SrCu2Zn (space group R3m, no. 160) by r²SCAN → average QTAIM atomic volume of Sr 21.7 Å^3, average QTAIM atomic volume of Cu 20.2 Å^3, average QTAIM atomic volume of Zn 20.6 Å^3
ZrTi4 (space group I4/m) by r²SCAN → volume per atom 18.5 Å3/atom